{"compound": "P2Se6Sn", "space_group": "No. 146", "method": "r2SCAN+rVV10", "remark": "without LO-TO splitting", "maximum zone-center phonon frequency (no LO-TO splitting) [cm⁻¹]": 465}